Computed values

C4H5IN4O2 (P-1) / r2SCAN+rVV10 / m_e* at 16° from a 4.3 m_0 / electron effective mass at 12° from the b axis 6.9 m_0 / electron mass 13° off the ab-plane normal 12 m_0